First-principles data

Calculations on GeInTe (R-3m, no. 166) with HSE06+D3 yield a relative weight of the four-phonon channel in the scattering of phonons that carry heat, from HSE06-based Boltzmann transport at room temperature of 18.4 % and a cutoff MFP giving half of the total lattice thermal conductivity at room temperature by the BTE with the HSE06 hybrid functional of 72.1 nm.